ScRbP2S7 in C2, monoclinic was studied in r2SCAN+rVV10, where its ΔE_hull equals 0.0 meV per atom, its atomization energy per atom equals 4.06 eV per atom and its density equals 2.54 g/cc. Within r2SCAN, CdAg2GeSe4 in I-4, tetragonal is found to have a theoretical band-gap energy of 0.58 eV. CuBiLiSbS4 in Pmn2_1, orthorhombic was studied in r2SCAN+D4, where its ΔEf equals -0.58 eV per atom. Within r2SCAN+SOC, holes in NASICON-type NaSn2P3O12 in R-3, rhombohedral (remark: The holes are so heavy that they may hop rather than move in bands, which the calculation assumes) is found to have a thermopower S with 1e+18 carriers/cm³ at 300 K of 750 uV/K, a thermopower S with 1e+19 carriers/cm³ at 300 K of 552 uV/K, a thermopower S with 1e+20 carriers/cm³ at 300 K of 353 uV/K and a thermopower S with 1e+21 carriers/cm³ at 300 K of 151 uV/K. CuMg2Sc3 in P4/mmm, tetragonal was studied in r2SCAN, where its mean atoms-in-molecules (AIM) charge on Sc equals 1.07 e, its mean atoms-in-molecules (AIM) charge on Mg equals -0.53 e and its mean atoms-in-molecules (AIM) charge on Cu equals -2.15 e. Within LDA, InGeS3 in C2/m, monoclinic is found to have a ΔEf of -0.49 eV per atom. GaMgBa2 in Cmcm, orthorhombic was studied in r2SCAN, where its Ba 5d contribution to N(EF) in states per eV per Ba atom equals 0.77, its Ga 4s contribution to N(EF) in states per eV per Ga atom equals 0.024 and its Ga 4p contribution to N(EF) in states per eV per Ga atom equals 0.45. Ba2Y2Ag2SeS5 in Cm was studied in PBEsol, where its ΔEf equals -1.65 eV per atom. Np3LaCs2O12 in R-3m, rhombohedral was studied in r2SCAN, where its absolute local spin moment on Np including SOC equals 0.58 Bohr magnetons and its total spin magnetic moment with spin-orbit coupling equals 0.56 μB per formula unit. Rb3Pm2AcTe6 in C2/m was studied in r2SCAN+rVV10, where its minimum promethium–tellurium bond distance d_min equals 3.18 Å, its minimum actinium–tellurium bond distance d_min equals 3.31 Å and its minimum rubidium–tellurium bond distance d_min equals 3.57 Å. Within r2SCAN+rVV10, 56.2Al2O3–29.7TiO2–14.1MgO glass (mol%) (remark: a learned potential made the glass) is found to have a harmonic specific heat at 100 K of 0.227 J/(g K), a harmonic specific heat at 150 K of 0.398 J/(g K), a harmonic specific heat at 200 K of 0.547 J/(g K), a harmonic specific heat at 250 K of 0.668 J/(g K), a harmonic specific heat at 300 K of 0.762 J/(g K) and a harmonic specific heat at 400 K of 0.890 J/(g K). FeCu2O4 in Imma, orthorhombic was studied in r2SCAN+U, where its fraction of the positive contribution to thermal expansion canceled by modes with negative Grüneisen parameters at 300 K (r2SCAN+U) equals 0.00 %, its mean linear CTE at 300 K (r2SCAN+U, full QHA) equals 9.4 10⁻⁶/K and its Young's modulus times the square of the r2SCAN+U mean linear thermal expansion coefficient at 300 K equals 14.5 J/(m³ K²). Within r2SCAN+rVV10, a (001) slab of CoSrP in P4/nmm, tetragonal (outermost layer Sr, subsurface P) is found to have an out-of-plane displacement of outer strontium atoms (positive away from the slab centre) of -0.02 Å. Within r2SCAN+rVV10, Bi3Ba4 in I-43d, cubic is found to have a theoretical energy gap including spin-orbit interaction of 0.00 eV. Within r2SCAN, Sr2Ag(PO4)2 in C2/m is found to have a specific heat at constant volume at 298 K of 0.482 J/(g K). Within r2SCAN, a (112) slab of CuHf4Ge4 in C2/m, monoclinic is found to have an E_surf of 1.47 J/m². Within r2SCAN, K2HgBr2O12N2 in Pnnm, orthorhombic is found to have a hydrostatic pressure coefficient of the energy gap of 99.6 meV/GPa, a theoretical band-gap deformation potential dE_g/d ln V of -2.56 eV, a theoretical hydrostatic deformation potential of the lowest direct gap (dE/d ln V) of -2.36 eV and a bulk modulus of 25.7 GPa. Within r2SCAN+rVV10 with HSE06 band edges, a Fd-3m LaPt2(111) contact on Fm-3m CaF2(111), lattice match 3 (remark: this method failed a lab check: a barrier's change between two metals on one substrate) is found to have an Ec − EF at the interface of 2.00 eV and an EF − Ev at the interface of 7.49 eV. Li incorporated on the Ca sublattice in Ca2BaSi3O9 in P-1, triclinic (Wyckoff site 2i, x = 0.27, y = 0.22, z = 0.49) was studied in r2SCAN with HSE06 band edges (remark: further charges may be stable), where its number of unpaired electrons per defect of charge 0 equals 1 and its number of unpaired electrons per defect of charge -1 equals 0.00. Within r2SCAN, Ti3GeO in Cmcm, orthorhombic (spin-orbit: if heavy) is found to have a logarithmic average phonon frequency ω_log of 26.0 meV, a clean-limit λL (r2SCAN, SOC-corrected where applicable) of 81 nm, a r2SCAN superconducting coherence length in the clean limit, including any spin-orbit correction of 290 nm, a relative spread of the superconducting gap over the Fermi surface (r2SCAN, with any SOC correction) of 72 % and a λ⟨ω²⟩ (r2SCAN, with any SOC correction) of 477 meV². Within r2SCAN, InCaLi2 in Fm-3m, cubic is found to have an interband contribution to ε2 at 3 eV of 12 and an interband contribution to ε2 at 5 eV of 4.1. Within r2SCAN+SOC, PtNi3O in Pm-3m, cubic is found to have a magnetic anisotropy energy density of -3.93 MJ/m³, an E_MAE of -0.46 meV per magnetic atom and a net spin magnetization of 0.21 T. Gd incorporated on the Ta site in Ta28.57O71.43 glass was studied in HSE06 (remark: this method missed its lab check; a learned potential made the glass; only 3 of 6 sites gave a value), where its spread (1σ) across sites of the vertical defect level above Ev for charge -2 to -1 equals 0.28 eV. Within PBEsol, GaIn3Mg2O8 in R-3m, rhombohedral (biaxial ε∥ = -3.6%, (11-20) plane) is found to have a lowest ω_opt(Γ) (< 0 if imaginary) of 78.92 cm-1, a ⟨ε∞⟩ of 3.975 and a n∞ (orientational average) of 1.994.